HfZrSn$_{2}$S$_{8}$ (space group No. 12) / SevenNet-l3i5 (machine-learned potential) / cell volume V: 582.2 Å³ / number of formula units Z: 2 / volume per atom: 24.26 Å³
cubic perovskite BTO / HSE / conventional cell volume: 62.90 Å³ / number of atoms in the cell: 5
zirconium silicate (ZrSiO$_{4}$) (space group No. 141) / revPBE / cell volume V: 272.9 Å³ / number of atoms in the cell: 24
Zr2Te (space group Cmcm) / HSE / cell volume: 264.6 Å³ / number of formula units Z: 4